Simulation summary

Within r2SCAN meta-GGA, Nb4NiC2 (Cmcm) is found to have a nearest neighbours (Nb–C) of 2.17 Å and a nearest neighbours (Nb–Ni) of 2.50 Å.
AuPt3Hf4 (Pm) was studied in r2SCAN meta-GGA, where its nearest neighbours (Hf–Pt) equals 2.71 Å and its nearest neighbours (Hf–Au) equals 2.79 Å.
Within r2SCAN meta-GGA, Y3Co8Ni (R-3m) is found to have a nearest neighbours (Co–Co) of 2.32 Å, a nearest neighbours (Co–Ni) of 2.54 Å and a nearest neighbours (Y–Co) of 2.90 Å.
PtRh5Ta6 (Immm) was studied in r2SCAN meta-GGA, where its nearest neighbours (Ta–Rh) equals 2.77 Å and its nearest neighbours (Ta–Pt) equals 2.82 Å.
Sr4SbAsBr2 (P2/m) was studied in r²SCAN+rVV10, where its nearest neighbours (Sr–As) equals 3.08 Å, its nearest neighbours (Sr–Sb) equals 3.18 Å and its nearest neighbours (Sr–Br) equals 3.33 Å.
Within r²SCAN+rVV10, PaNiCsSe3 (P21/m) is found to have a nearest neighbours (Ni–Se) of 2.38 Å, a nearest neighbours (Pa–Se) of 2.70 Å and a nearest neighbours (Cs–Se) of 3.52 Å.
Within r2SCAN meta-GGA, CuNiCoSi (F-43m) is found to have a nearest neighbours (Co–Cu) of 2.41 Å, a nearest neighbours (Co–Si) of 2.41 Å and a nearest neighbours (Ni–Cu) of 2.41 Å.
WTi2CaO8 (C2/m) was studied in r2SCAN meta-GGA, where its nearest neighbours (Ti–O) equals 1.79 Å, its nearest neighbours (W–O) equals 1.91 Å and its nearest neighbours (Ca–O) equals 2.29 Å.
Sn2Y5Si2 (Cmce) was studied in r2SCAN meta-GGA, where its nearest neighbours (Si–Si) equals 2.76 Å, its nearest neighbours (Y–Si) equals 3.00 Å and its nearest neighbours (Y–Sn) equals 3.11 Å.
ZrSc2Rb2Te6 (C2/m) was studied in r²SCAN+rVV10, where its nearest neighbours (Zr–Te) equals 2.91 Å, its nearest neighbours (Sc–Te) equals 2.93 Å and its nearest neighbours (Rb–Te) equals 3.59 Å.
AmPuAl2O6 (I-42m) was studied in r²SCAN+U, where its nearest neighbours (Al–O) equals 1.89 Å, its nearest neighbours (Am–O) equals 2.47 Å and its nearest neighbours (Pu–O) equals 2.47 Å.
TiCu9 (C2/m) was studied in r2SCAN meta-GGA, where its nearest neighbours (Cu–Cu) equals 2.52 Å and its nearest neighbours (Ti–Cu) equals 2.56 Å.
Within r²SCAN+rVV10, C2H16N4O18P2U2 (P-1) is found to have a nearest neighbours (U–O) of 1.78 Å.
SnCoZr (P-62m) was studied in r2SCAN meta-GGA, where its nearest neighbours (Co–Sn) equals 2.61 Å and its nearest neighbours (Zr–Co) equals 2.82 Å.
InAgYGd (F-43m) was studied in r2SCAN meta-GGA, where its nearest neighbours (Gd–Ag) equals 3.22 Å, its nearest neighbours (Gd–In) equals 3.22 Å and its nearest neighbours (Y–Ag) equals 3.22 Å.
Within r2SCAN meta-GGA, Ba8Au2Sb (Cm) is found to have a nearest neighbours (Ba–Au) of 3.25 Å and a nearest neighbours (Ba–Sb) of 3.48 Å.